HSE06 with r²SCAN's spin-orbit shift predicts that a vertical Mo₀.₂₅W₀.₇₅Te₂/PtS₂ heterostructure of monolayers has a calculated band gap of PtS₂ of 2.62 eV and a calculated band gap of Mo₀.₂₅W₀.₇₅Te₂ of 1.22 eV.
HSE06 with r²SCAN's spin-orbit shift gives a vertical ZrSeS/WSSe heterostructure of monolayers a calculated band gap of WSSe of 1.90 eV and a calculated band gap of ZrSeS of 1.38 eV.